compound; theory; interfacial work of separation [J/m²]; shortest distance across the interface [Å]; contact potential difference Φ(film) − Φ(substrate) [eV]
Fd-3m ZrMo2(111) on Fm-3m Th(111); r2SCAN+rVV10; 3.78; 2.76; 1.07